| Crystal | Symmetry | Theory | Remark | Result |
|---|---|---|---|---|
| monoclinic strontium gallate | P21 | r2SCAN | signs depend on the cell's orientation | electrons' part of the Pockels coefficient (r32) -0.26 pm/V; electrons' part of the Pockels coefficient (r22) 0.18 pm/V; electrons' part of the Pockels coefficient (r12) -0.04 pm/V; electrons' part of the Pockels coefficient (r52) 0.08 pm/V; electrons' part of the Pockels coefficient (r43) -0.26 pm/V; electrons' part of the Pockels coefficient (r61) -0.04 pm/V |
| monoclinic Ag2Ga2TeSe3 | C2 | r2SCAN and r2SCAN+rVV10 | signs depend on the cell's orientation | electrons' part of the Pockels coefficient (r32) -3.37 pm/V; electrons' part of the Pockels coefficient (r43) -3.43 pm/V; electrons' part of the Pockels coefficient (r63) -2.67 pm/V; electrons' part of the Pockels coefficient (r52) -2.64 pm/V; electrons' part of the Pockels coefficient (r41) -2.61 pm/V; electrons' part of the Pockels coefficient (r12) 2.02 pm/V |
| Tl3TaS4 | I-43m | r2SCAN and r2SCAN+rVV10 | signs depend on the cell's orientation | electrons' part of the Pockels coefficient (r41) -0.81 pm/V |
| orthorhombic Ba2MgAsP | Cmc21 | r2SCAN and r2SCAN+rVV10 | signs depend on the cell's orientation | electrons' part of the Pockels coefficient (r33) -1.26 pm/V; electrons' part of the Pockels coefficient (r23) 0.76 pm/V; electrons' part of the Pockels coefficient (r42) 0.71 pm/V; electrons' part of the Pockels coefficient (r13) 0.71 pm/V; electrons' part of the Pockels coefficient (r51) 0.70 pm/V |
| orthorhombic ZnAlON | Pmc21 | r2SCAN | signs depend on the cell's orientation | electrons' part of the Pockels coefficient (r13) 1.31 pm/V; electrons' part of the Pockels coefficient (r51) 1.30 pm/V; electrons' part of the Pockels coefficient (r23) -0.15 pm/V; electrons' part of the Pockels coefficient (r33) 0.12 pm/V; electrons' part of the Pockels coefficient (r42) -0.15 pm/V |
| tetragonal Sc2Zr8O19 | P-4m2 | r2SCAN | signs depend on the cell's orientation | electrons' part of the Pockels coefficient (r51) -0.13 pm/V; electrons' part of the Pockels coefficient (r13) -0.12 pm/V |
| cubic Cs3SbO3 | P213 | r2SCAN and r2SCAN+rVV10 | signs depend on the cell's orientation | electrons' part of the Pockels coefficient (r41) 0.08 pm/V |
| HP3-silicon(IV) sulfide | - | r2SCAN | signs depend on the cell's orientation | electrons' part of the Pockels coefficient (r41) -1.89 pm/V; electrons' part of the Pockels coefficient (r63) -1.94 pm/V |
| rhombohedral ordered Mg0.2Cd0.8Te | R3m | r2SCAN and r2SCAN+rVV10 | signs depend on the cell's orientation | electrons' part of the Pockels coefficient (r33) 4.52 pm/V; electrons' part of the Pockels coefficient (r22) -3.66 pm/V; electrons' part of the Pockels coefficient (r13) -2.40 pm/V; electrons' part of the Pockels coefficient (r51) -2.45 pm/V |
| CsSmGeS4 | P212121 | r2SCAN and r2SCAN+rVV10 | signs depend on the cell's orientation | electrons' part of the Pockels coefficient (r52) -0.11 pm/V; electrons' part of the Pockels coefficient (r41) -0.12 pm/V; electrons' part of the Pockels coefficient (r63) -0.09 pm/V |
| CdSbP | C2 | r2SCAN and r2SCAN+rVV10 | signs depend on the cell's orientation | electrons' part of the Pockels coefficient (r32) -0.14 pm/V; electrons' part of the Pockels coefficient (r52) 0.49 pm/V; electrons' part of the Pockels coefficient (r22) -0.65 pm/V; electrons' part of the Pockels coefficient (r61) 1.07 pm/V; electrons' part of the Pockels coefficient (r41) 0.65 pm/V; electrons' part of the Pockels coefficient (r63) 0.53 pm/V |
| orthorhombic barium aluminum oxide | Ama2 | r2SCAN | signs depend on the cell's orientation | electrons' part of the Pockels coefficient (r33) 0.52 pm/V; electrons' part of the Pockels coefficient (r51) -0.17 pm/V; electrons' part of the Pockels coefficient (r23) -0.41 pm/V; electrons' part of the Pockels coefficient (r13) -0.16 pm/V; electrons' part of the Pockels coefficient (r42) -0.42 pm/V |
| cubic TiFeRuSi | F-43m | r2SCAN | signs depend on the cell's orientation | electrons' part of the Pockels coefficient (r41) -0.34 pm/V |
| orthorhombic AgCu2PS4 | Pmn21 | r2SCAN | signs depend on the cell's orientation | electrons' part of the Pockels coefficient (r33) 1.30 pm/V; electrons' part of the Pockels coefficient (r23) -1.01 pm/V; electrons' part of the Pockels coefficient (r42) -0.97 pm/V; electrons' part of the Pockels coefficient (r13) -0.55 pm/V; electrons' part of the Pockels coefficient (r51) -0.52 pm/V |
| cubic ordered ZnTe0.75Se0.25 | P-43m | r2SCAN and r2SCAN+rVV10 | signs depend on the cell's orientation | electrons' part of the Pockels coefficient (r41) 3.09 pm/V |
| cubic Au3NbTe4 | P-43m | r2SCAN and r2SCAN+rVV10 | signs depend on the cell's orientation | electrons' part of the Pockels coefficient (r41) -0.55 pm/V |
| Zn5SeS4 | P3m1 | r2SCAN | signs depend on the cell's orientation | electrons' part of the Pockels coefficient (r33) 1.68 pm/V; electrons' part of the Pockels coefficient (r13) -0.65 pm/V; electrons' part of the Pockels coefficient (r51) -0.64 pm/V; electrons' part of the Pockels coefficient (r22) 0.07 pm/V |
| HfZrGe2O8 | I-4m2 | r2SCAN | signs depend on the cell's orientation | electrons' part of the Pockels coefficient (r51) 0.01 pm/V; electrons' part of the Pockels coefficient (r13) 0.01 pm/V |
| tetragonal AgCd2GaSe4 | I-42m | r2SCAN and r2SCAN+rVV10 | signs depend on the cell's orientation | electrons' part of the Pockels coefficient (r41) 2.76 pm/V; electrons' part of the Pockels coefficient (r63) 2.72 pm/V |
| CaGeSe2 | Pm | r2SCAN and r2SCAN+rVV10 | signs depend on the cell's orientation | electrons' part of the Pockels coefficient (r62) -15.0 pm/V; electrons' part of the Pockels coefficient (r33) 7.08 pm/V; electrons' part of the Pockels coefficient (r11) -4.19 pm/V; electrons' part of the Pockels coefficient (r21) -11.7 pm/V; electrons' part of the Pockels coefficient (r31) 0.14 pm/V; electrons' part of the Pockels coefficient (r13) -0.28 pm/V |
| melilite-type Ba2ZnGe2OS6 | - | r2SCAN | signs depend on the cell's orientation | electrons' part of the Pockels coefficient (r63) 0.29 pm/V; electrons' part of the Pockels coefficient (r41) 0.28 pm/V |